compound; symmetry; system; theory; remark; result
Ag3PO4; C2/c; -; HSE06+SOC; -; undoped Seebeck coefficient at 900 K in the density-of-states scattering model -985 μV K⁻¹
ScMgZr2N; P4/mmm, No. 123; -; r2SCAN meta-GGA; -; "Sc 3d PDOS at E_F (states/eV/Sc atom) 0.54; Zr 4d PDOS at E_F (states/eV/Zr atom) 0.74; N 2p PDOS at E_F (states/eV/N atom) 0.042"
La3AuN; Cmcm; -; r²SCAN+rVV10; -; N(E_F) including spin-orbit coupling 0.74 per eV per atom
Sr2FeAuP2; P-6m2, No. 187; -; PET-OMat-S (machine-learned potential); not the ground state; "arithmetic mean of the Voigt and Reuss shear moduli 33.19 GPa; Young's modulus (Voigt–Reuss–Hill average) 81.79 GPa; stiffness matrix element C11 108.0 GPa; stiffness matrix element C12 37.07 GPa; stiffness matrix element C13 21.68 GPa; stiffness matrix element C33 86.93 GPa"
1T-RhTe2; P-3m1; -; PBEsol+SOC; -; "Drude plasma energy 5.2 eV; r.m.s. band velocity at the Fermi level 0.67 ×10⁶ m/s; ω_log 10 meV; coupling-weighted RMS phonon energy 14 meV; λ⟨(ħω)²⟩ 110 meV²; phonon energy ħω where cumulative λ(ω) reaches λ/2 9.7 meV"
Mg2Y3Al; P-3m1, No. 164; -; GGA-PBEsol; -; heat of formation -0.22 eV/atom
thortveitite-type Zn2P2O7; -; -; r2SCAN meta-GGA; elastically unstable; C46 -24.1 GPa
TiNb3Co8Al4; Pm-3m; -; MACE-MPA-0 (machine-learned potential); -; bulk modulus 210 GPa
VW2Mo2; C2/m; -; r2SCAN meta-GGA; -; N(E_F) including spin-orbit coupling 0.43 per eV per atom
a-O0.625Al0.25Si0.125; -; O monovacancy, site average at E_F = E_v, μ from the O2 molecule; r2SCAN meta-GGA; "the same calculation in HSE06 failed its lab check; a learned potential made the glass"; "E_form for charge state +2 0.53 eV; E_form for charge state +1 3.75 eV; E_form for charge state 0 5.58 eV; E_form for charge state -1 10.09 eV; E_form for charge state -2 14.51 eV"
CoPt12Ni3; P4/mmm, No. 123; -; MACE-MPA-0 (machine-learned potential); without LO-TO splitting; highest optical phonon frequency at Γ 191 cm^-1
Pt3Ge2Si2; C2/m; -; r2SCAN meta-GGA; -; calculated band gap with SOC 0.00 eV
Li2AlBS4; I-4, No. 82; -; r2SCAN meta-GGA; -; "hole effective mass m_h* in the (001) plane 1.2 m_e; m_h* along c 0.91 m_e"
TiSn9O20; C2/m, No. 12; Ti monovacancy; r²SCAN with HSE06 band edges; -; "no. of unpaired electrons for defect charge +3 1; no. of unpaired electrons for defect charge +1 1; no. of unpaired electrons for defect charge 0 0.00; no. of unpaired electrons for defect charge -3 1; no. of unpaired electrons for defect charge -4 0.00"
CdZn2TeIBr3; Imm2, No. 44; -; r2SCAN meta-GGA; -; bulk modulus 12 GPa
AgZn2AlO4; I-42m, No. 121; -; AFQMC on cohesion (with the RPA's size correction); -; "atomisation energy per atom calculated with AFQMC 4.40 eV/atom; fraction of the cohesive energy due to electron correlation 37 %"
BaIn2Se2S2; Cccm, No. 66; -; r²SCAN+rVV10; -; "root-mean-square displacement of Ba along one axis at 0 K 0.042 Å; root-mean-square displacement of In along one axis at 0 K 0.043 Å; root-mean-square displacement of Se along one axis at 0 K 0.046 Å; root-mean-square displacement of S along one axis at 0 K 0.055 Å"
FeCr(PO4)2; R3, No. 146; -; r²SCAN+U; -; "shortest P–O bond length 1.50 Å; shortest Fe–O bond length 1.90 Å; shortest Cr–O bond length 1.92 Å"
Mn4GaGeC2; P-6m2; -; r2SCAN meta-GGA; -; "unscreened plasma energy of the conduction electrons 2.90 eV; minimum unscreened plasma energy over polarizations 2.20 eV; lowest volume plasmon energy E_p 14.06 eV; total solar absorptance of an opaque surface 46 %; VLT (10 nm film) 19 %; width of the hyperbolic frequency range 0.00 eV"
KInAs2O7; P-1; -; r2SCAN meta-GGA; -; "effective mass of holes in a direction inclined at 9° to [101] 12 m_e; hole effective mass m_h* at 7° from the b* axis 40 m_e"
La2Cu2Si; Cmmm, No. 65; -; r2SCAN meta-GGA; -; "La 5d PDOS at E_F (states/eV/La atom) 0.81; La 4f PDOS at E_F (states/eV/La atom) 0.088; Cu 3d PDOS at E_F (states/eV/Cu atom) 0.084; Si 3p PDOS at E_F (states/eV/Si atom) 0.45"
Y3Zr2N4; P-3m1; -; GGA-PBEsol; -; lowest zone-centre optic mode frequency (negative when imaginary) 61.09 cm^-1
Ca4Se3S; P2/c, No. 13; -; r²SCAN+rVV10; -; "root-mean-square displacement of Ca along one axis at 298 K 0.093 Å; root-mean-square displacement of Se along one axis at 298 K 0.088 Å; root-mean-square displacement of S along one axis at 298 K 0.090 Å"
Ta2SeS3; P-6m2; -; r²SCAN+rVV10; -; magnetic moment 0.23 Bohr magnetons per atom
YSc3O8; Cm, No. 8; -1.6% isotropic strain within the (010) plane; HSE06 hybrid DFT; -; calculated VBM–CBM gap 5.40 eV
Cu3Au(111) on SrF2(111) (fluorite structure); -; -; r²SCAN+rVV10; this method failed a lab check: a work of adhesion's change between two substrates; "separation work 0.450 J/m2; work of adhesion (capped at twice the metal surface energy) 0.454 J/m2; contact angle θ 136 degrees"
Ga7Se10; R32, No. 155; P-on-Se substitution, crystallographic site 18f, atomic coordinates (0.03, 0.47, 0.39); DD-RSH-CAM; further charges may be stable; "E(1+/1-) - E_VBM 0.80 eV; E_CBM - E(1+/1-) 2.20 eV"
Ba2TiMnSe6; P-3m1, No. 164; +2.25% (0001) biaxial strain, out-of-plane dimension fixed; HSE06 hybrid DFT; not the ground state; magnetic moment 0.30 Bohr magnetons per atom
Na3HfV2S6; C2/m; -; r2SCAN meta-GGA; -; energy offset ΔE to the next same-spin valence band 0.03 eV
InSe(0001) [P63/mmc] grown on SrY2O4(001) [Pnma]; -; -; r²SCAN+rVV10; -; "ideal work of separation (W_sep) 0.39 J/m2; shortest interatomic distance across the interface 2.95 Å; interface dipole potential -0.03 eV"
Ca8Bi3Sb3; C2, No. 5; -; r²SCAN+rVV10; -; "shortest Ca–Sb bond length 3.15 Å; shortest Ca–Bi bond length 3.20 Å"
Ti7Te; Fm-3m, No. 225; at 3 GPa; HSE06 hybrid DFT; -; average DOS within approximately ±0.2 eV of the Fermi level 0.915 states/eV per atom